DFT results

BaAu$_2$BiSb (space group P4/nmm) / PET-OMAD-S (machine-learned potential) / volume of the unit cell (Z = 2): 269.6 Å³
Fe$_6$GaGe (space group Fm-3m) / vdW-DF-cx / volume of the unit cell: 373.5 Å³ / number of formula units Z: 4
MnRh2Pd6 (space group C2/m) / r²SCAN (remark: not the ground state) / volume of the unit cell: 263.4 Å³ / number of atoms in the cell: 18
Sn$_2$SiC$_3$ (space group Imm2) / DFT-LDA / volume of the unit cell: 162.0 Å³ / number of atoms in the cell: 12
IrRh$_3$ (space group Cmmm) / HSE / volume of the unit cell (Z = 2): 108.8 Å³
elemental rhodium (space group I4/mmm) / SCAN / volume of the unit cell: 27.71 Å³ / number of atoms in the cell: 2 / volume per atom: 13.85 Å³
La$_2$Pt$_3$ZnSi$_4$ (space group P-4m2) / r²SCAN / volume of the unit cell (Z = 1): 183.1 Å³ / volume per atom: 18.31 Å³
InAl3As2Sb2 (space group P3m1) / PET-MAD-S 1.6 (machine-learned potential) / volume of the unit cell: 218.8 Å³ / number of formula units Z: 1
MnFe$_3$ (space group Pm-3m) / GGA-PBE (remark: doubtful) / volume of the unit cell: 41.90 Å³ / number of atoms in the cell: 4
Eu$_2$H$_3$Cl (space group P-3m1) / HSE / volume of the unit cell (6 atoms): 98.49 Å³
Mn$_2$Al$_2$SiGe (space group Imma) / r²SCAN / volume of the unit cell: 345.2 Å³ / number of formula units Z: 4
BaLaAsSe (space group R3m) / B3PW91 / volume of the unit cell (hexagonal axes, 12 atoms): 396.5 Å³
In2MoO6 (space group C2/c) / r²SCAN+rVV10 / volume of the unit cell (72 atoms): 856.8 Å³
rutile GeO2 (space group P42/mnm) / DFT-LDA / volume of the unit cell (Z = 2): 55.40 Å³
Sc$_3$Fe$_4$Ge$_2$Si$_2$ (space group Immm) / GGA-PBE / volume of the unit cell: 331.8 Å³ / number of formula units Z: 2 / volume per atom: 15.08 Å³
alpha-caesium lead triiodide (space group Pm-3m) / TPSS / volume of the unit cell (5 atoms): 263.9 Å³
HfTi8PbSi2C6 (space group R3m) / r²SCAN / volume of the unit cell (hexagonal axes): 695.5 Å³ / number of formula units Z: 3
Ta$_3$NiC$_4$ (space group Immm) / GGA-PBEsol / volume of the unit cell (16 atoms): 162.7 Å³
gupeiite (triiron silicide) / r²SCAN / volume of the unit cell (Z = 4): 178.0 Å³ / volume per atom: 11.13 Å³
LiPd$_2$Sn$_2$ (space group P-3m1) / r²SCAN / volume of the unit cell: 94.10 Å³ / number of formula units Z: 1
HfCuGa$_5$ (space group P4/mmm) / GGA-PBEsol / volume of the unit cell (Z = 1): 114.6 Å³
PtZrMoSe6 (space group P3m1) / rVV10 / volume of the unit cell (9 atoms): 209.0 Å³ / volume per atom: 23.23 Å³
AgGaS2 (space group R-3m) / r²SCAN / volume of the unit cell (hexagonal axes, 12 atoms): 212.9 Å³
La3PtAg2In3 (space group P-62m) / r²SCAN / volume of the unit cell (Z = 1): 227.8 Å³
antifluorite dipotassium monoxide (space group Fm-3m) / r²SCAN / volume of the unit cell: 257.7 Å³ / number of atoms in the cell: 12
CuInSiTe3Se (space group P1) / DFT-LDA / volume of the unit cell (Z = 1): 192.6 Å³
Pd$_7$Pt$_5$ (space group C2/m) / r²SCAN / volume of the unit cell: 365.3 Å³ / number of formula units Z: 2 / volume per atom: 15.22 Å³
Mg$_2$SeBr$_2$ (space group P-3m1) / r²SCAN+rVV10 / volume of the unit cell (Z = 1): 120.3 Å³
cubic scandium sesquioxide / revTPSS / volume of the unit cell: 958.4 Å³ / number of atoms in the cell: 80 / volume per atom: 11.98 Å³
α-GeSe (space group Pnma) / rev-vdW-DF2 / volume of the unit cell (Z = 4): 188.7 Å³
AuCu3-type lanthanum tristannide / GGA-PBE / volume of the unit cell (4 atoms): 111.6 Å³
CsRbHg$_3$Sn$_2$S$_8$ (space group P1) / r²SCAN+D3(BJ)-ATM / volume of the unit cell: 435.1 Å³ / number of formula units Z: 1